KGaUBr6 in P-31c, no. 163 by r2SCAN+U → μ_0M_s 0.067 T
P-3m1 Ti2O(01-11) on Pmc21 AlGaN2(010) [wurtzite (10-10)] by r2SCAN+rVV10 (remark: this method failed a lab check: work of separation) → separation work 2.57 J m-2